{"compound": "AgCuSn2", "space_group": "P3m1", "method": "SevenNet-0 (machine-learned potential)", "remark": "without LO-TO splitting", "maximum zone-center phonon frequency (no LO-TO splitting) [1/cm]": 128}
{"compound": "Gd₂NCl₃", "space_group": "C2/c", "method": "PBE", "density ρ [g/cm³]": 5.24, "energy above the lowest-energy combination of other phases [meV atom⁻¹]": 8, "cohesive energy (E_coh) [eV atom⁻¹]": 4.97}
{"compound": "YCuS₂", "space_group": "Pnma", "method": "r²SCAN+D4", "density ρ [g/cm³]": 4.39, "energy above the lowest-energy combination of other phases [meV atom⁻¹]": 13}
{"compound": "antifluorite Li₂Te", "system": "uniaxial strain ε = -1.2% along [111]", "method": "PBEsol", "isotropic Poisson ratio (VRH)": 0.224, "polycrystalline longitudinal sound velocity [km/s]": 3.885, "S-wave velocity of the polycrystalline material [km/s]": 2.317, "elastic Debye temperature θ_D [K]": 271.8}
{"compound": "Bi₂Ti₃As₂O₁₂", "space_group": "R3", "method": "G0W0 with spin-orbit coupling", "calculated band-gap energy [eV]": 3.79}
{"compound": "Nb₂Mo", "space_group": "P-3m1", "method": "PBE", "mean atomic volume [Å³/atom]": 17.2}
{"compound": "WMo4Te4Se6", "space_group": "Cm", "method": "r2SCAN", "high-frequency relative permittivity": 12.85, "lowest optic-mode frequency ω_opt,min [1/cm]": 44, "highest Γ-point phonon frequency including LO–TO splitting [1/cm]": 338, "largest principal refractive index": 4.05, "average transverse effective charge of tungsten [e]": -1.83}
{"compound": "BaSrNF", "space_group": "R3m", "method": "r2SCAN", "high-frequency relative permittivity": 4.67, "minimum optical phonon frequency at q = 0 [1/cm]": 76, "highest Γ-point phonon frequency including LO–TO splitting [1/cm]": 466, "average frequency ω_avg of the polar lattice vibrations [1/cm]": 115}
{"compound": "ordered Cd₀.₅Hg₀.₅S", "space_group": "R3m", "method": "HSE03", "calculated smallest direct gap [eV]": 0.964}
{"compound": "NdBr₃", "space_group": "R-3", "method": "r²SCAN+rVV10", "remark": "4f moments left out", "magnetic moment per atom [μB/atom]": 0.00}
{"compound": "Y₃ZnC", "space_group": "Cmcm", "method": "r²SCAN, from the optical spectrum", "intraband plasma frequency [eV]": 1.96}
{"compound": "P₃N₅", "space_group": "Imm2", "measured": "P3N5 (phase not stated): formation enthalpy -71.4 kcal/mol (298 K)", "method": "PBE", "ΔH_f [eV atom⁻¹]": -0.05}
{"compound": "CoNi2Cu", "space_group": "P4mm", "method": "PET-OMat-S (machine-learned potential)", "mean atomic volume [Å³/atom]": 11.0}
{"compound": "PmTaO₄", "space_group": "P2₁/c", "method": "PBEsol", "Hubbard-I promotion energy of an f electron into empty conduction states [eV]": 7.1}
{"compound": "chalcopyrite Al₀.₅Ga₀.₅N", "method": "PBEsol", "single-crystal elastic constant C33 [GPa]": 280.4, "single-crystal elastic constant C44 [GPa]": 165.5, "isotropic Poisson ratio (VRH)": 0.258, "calculated Vickers hardness (empirical relation) [GPa]": 16.97, "polycrystalline longitudinal sound velocity [km/s]": 8.520, "S-wave velocity of the polycrystalline material [km/s]": 4.868}
{"compound": "KMnTe₂", "space_group": "I-4m2", "method": "PBE", "calculated band-gap energy [eV]": 0.00}
{"compound": "half-Heusler TiPtGe", "space_group": "F-43m", "method": "PBEsol0", "calculated band-gap energy [eV]": 2.46}
{"compound": "AlVO4", "space_group": "I-4", "method": "r2SCAN", "density ρ [g/cm³]": 1.93, "energy above the lowest-energy combination of other phases [meV atom⁻¹]": 39, "cohesive energy (E_coh) [eV atom⁻¹]": 6.09}
{"compound": "CaMgSn₂N₄", "space_group": "R-3m", "method": "HSE06", "calculated direct gap E_g^dir [eV]": 2.92}
{"compound": "AuSiAs", "space_group": "Cc", "method": "r²SCAN with spin-orbit coupling", "spin splitting at the bottom of the conduction band with the r2SCAN meta-GGA [meV]": 71, "r²SCAN VB-edge uniaxial spin fraction [%]": 63, "VB-edge spin splitting Δ_v from r2SCAN [meV]": 40, "α_R (VBM, r2SCAN) [eV Å]": 0.90, "valley splitting energy at the top of the valence band with the r2SCAN meta-GGA [meV]": 0.000}
{"compound": "NaSbP₂Se₆", "space_group": "P2₁/c", "method": "G0W0@r²SCAN (with r²SCAN's spin-orbit coupling added)", "calculated lowest direct energy gap at the G0W0 level including spin–orbit interaction [eV]": 2.44, "calculated energy difference between the lowest direct and fundamental quasiparticle gaps (G₀W₀ including spin–orbit coupling) [eV]": 0.02}
{"compound": "LiCoTe₂", "space_group": "P-3m1", "method": "PBEsol with the coupling to phonons", "linear specific heat coefficient [mJ/(mol K²)]": 4.87}
{"compound": "ordered Sn₀.₂₅Ge₁.₇₅C", "space_group": "Cm", "system": "Ga_{C} (site 2 of 4), with 12.5% gallium", "method": "r2SCAN", "mean density of states in a window of roughly ±0.4 eV centred on E_F [states/eV per atom]": 0.099}
{"compound": "Sr2ThF8", "space_group": "I4/mmm", "method": "PBE0", "calculated band-gap energy [eV]": 9.80}